Calculations on orthorhombic Zr3Ti2Si3 (No. 63) with r2SCAN yield a cell volume V of 573.7 Å³ and a number of atoms in the cell of 32.

Calculations on BaSrSi (Pnma) with PET-OMAD-S (machine-learned potential) yield a conventional cell volume (12 atoms) of 411.7 Å³.

Calculations on orthorhombic Hf2NiPt (No. 38) with r2SCAN yield a unit cell volume of 139.6 Å³ and a number of atoms in the cell of 8.

With PBE, we obtain for rhombohedral CuInO2 (No. 160) a cell volume (hexagonal axes, Z = 3) of 171.5 Å³.

Calculations on tetragonal CoRh6Pd (No. 123) with PET-OMat-S (machine-learned potential) yield a cell volume V of 110.9 Å³, a number of formula units Z of 1 and a volume per atom of 13.87 Å³.

Calculations on monoclinic WO2 with LAK yield a cell volume (12 atoms) of 136.4 Å³ and a volume per atom of 11.37 Å³.

Calculations on tetragonal NbNiAl2 (No. 119) with r2SCAN yield a volume of the unit cell (8 atoms) of 116.2 Å³ and a volume per atom of 14.53 Å³.

With r²SCAN+rVV10, we obtain for Cu2TiO3(SeO3) (P-1) a conventional cell volume of 474.4 Å³, a number of atoms in the cell of 40 and a volume per atom of 11.86 Å³.

With SG4, we obtain for orthorhombic Sr2Al3 (No. 63) a unit-cell volume of 565.0 Å³ and a number of atoms in the cell of 20.

Calculations on hexagonal La2PdCuGe2 (No. 187) with PBEsol yield a unit cell volume (Z = 1) of 131.2 Å³.

With HSE06+D3, we obtain for TlBi3In7SbS18 (Pm) a unit cell volume of 676.5 Å³ and a number of atoms in the cell of 30.

With PBE, we obtain for SnGe2N4 (R3m) a conventional cell volume (hexagonal axes, Z = 6) of 479.5 Å³.

Calculations on Rb2PbNiF6 (Fm-3m) with r²SCAN+U yield a unit-cell volume of 686.8 Å³ and a number of formula units Z of 4.

With r2SCAN, we obtain for monoclinic Gd2Si2O7 (No. 12) a unit cell volume (Z = 2) of 296.1 Å³ and a volume per atom of 13.46 Å³.

Calculations on tetragonal Sc2Ag3 (No. 139) with HSE06 yield a unit cell volume of 194.2 Å³, a number of formula units Z of 2 and a volume per atom of 19.42 Å³.

With r²SCAN+U, we obtain for monoclinic Cs23Ca3GdNi4F48 (No. 8) a conventional cell volume of 3424 Å³ and a number of atoms in the cell of 158.